According to r2SCAN meta-GGA, intermetallic NiRuAl2 [P4/mmm, #123] has a conventional cell volume (4 atoms) of 49.99 Å³.
At the r2SCAN+D3(BJ)-ATM level, strontium tin oxide [R-3c, #167] shows a conventional cell volume (hexagonal axes) of 395.5 Å³ and a number of atoms in the cell of 30.
According to DFT (PBEsol), intermetallic Ti2Ga [P63/mmc, #194] has a conventional cell volume of 93.45 Å³ and a number of formula units Z of 2.
According to PET-OMAD-S+D3(BJ) (machine-learned potential), pyrargyrite Ag3SbS3 [R3c] has a conventional cell volume (hexagonal axes) of 830.5 Å³ and a number of atoms in the cell of 42.
According to DFT (PBEsol), CsNa2BiF6 (cesium sodium bismuth fluoride) [R3, #146] has a conventional cell volume (hexagonal axes, Z = 3) of 522.9 Å³ and a volume per atom of 17.43 Å³.
At the r2SCAN meta-GGA level, GaAl3Ba6Ge2Si2 [P1, #1] shows a conventional cell volume of 441.8 Å³ and a number of formula units Z of 1.
At the GFN1-xTB (tight binding) level, Ga3P2As [P-3m1, #164] shows a conventional cell volume of 113.3 Å³ and a number of formula units Z of 1.
At the r2SCAN-L level, intermetallic Sc2Pb [P63/mmc, #194] shows a conventional cell volume of 140.2 Å³ and a number of atoms in the cell of 6.
According to DFT (PBEsol), A15 Mo3Pt [Pm-3n] has a conventional cell volume (8 atoms) of 121.8 Å³.
At the TM level, intermetallic ZrIrCuIn [F-43m, #216] shows a conventional cell volume of 267.0 Å³ and a number of formula units Z of 4.
According to r2SCAN+rVV10, Sr7Pb2Ta2N6 [C2/c] has a conventional cell volume (68 atoms) of 1724 Å³.
According to DFT (PBEsol), antiperovskite Sc3InN [Pm-3m] has a conventional cell volume of 86.33 Å³ and a number of atoms in the cell of 5.
According to SevenNet-l3i5 (machine-learned potential), Ge2SSe [R-3m] has a conventional cell volume (hexagonal axes) of 258.9 Å³ and a number of atoms in the cell of 12.
At the r2SCAN meta-GGA level, HfTa7O20 (hafnium tantalum oxide) [P1, #1] shows a conventional cell volume (Z = 1) of 341.3 Å³.
At the DFT-LDA level, Mg3PbSe4 (magnesium lead selenide) [P-43m, #215] shows a conventional cell volume (8 atoms) of 224.6 Å³ and a volume per atom of 28.08 Å³.
At the r2SCAN+rVV10 level, intermetallic Ti4Rh3Au5 [C2/m, #12] shows a conventional cell volume of 375.1 Å³ and a number of atoms in the cell of 24.
According to PET-OMAD-S (machine-learned potential), intermetallic Ta3TiCo2 [Fmm2, #42] has a conventional cell volume of 355.8 Å³, a number of formula units Z of 4 and a volume per atom of 14.83 Å³.
According to mBEEF, FeTi2Si2 [C2/m] has a conventional cell volume of 273.2 Å³, a number of atoms in the cell of 20 and a volume per atom of 13.66 Å³.
At the r2SCAN+U level, NiMn2MoO6 (nickel manganese molybdenum oxide) [R3, #146] shows a conventional cell volume (hexagonal axes) of 330.0 Å³, a number of atoms in the cell of 30 and a volume per atom of 11.00 Å³.
According to BEEF-vdW, Ba6SbB3S12 [P21/c, #14] has a conventional cell volume (88 atoms) of 2359 Å³ and a volume per atom of 26.81 Å³.
At the HSE06 hybrid DFT level, ordered Y3Sn0.5Si0.5C [Fm-3m, #225] shows a conventional cell volume of 903.5 Å³ and a number of atoms in the cell of 40.
According to r2SCAN+rVV10, WNbO2Cl6 [Imm2, #44] has a conventional cell volume (20 atoms) of 464.2 Å³.
According to DFT (PBEsol), Mo2TiSi5Ge [C2, #5] has a conventional cell volume of 245.8 Å³ and a number of atoms in the cell of 18.
At the r2SCAN+D4 level, NbSiBr7 [P3, #143] shows a conventional cell volume (Z = 2) of 570.8 Å³.